Computed values

1. triclinic AgCl5FFrSn [No. 1]: PET-MAD-S 1.6+D3(BJ) (machine-learned potential) (remark: doubtful: it relaxed to a cell whose proportions differ from the given one's by over 8%) aggregate shear-wave velocity VS 1.253 km/s, Debye temperature derived from elastic moduli 136.6 K
2. orthorhombic AgCu [No. 59]: DFT-PBEsol aggregate shear-wave velocity VS 1.866 km/s, Debye temperature derived from elastic moduli 259.1 K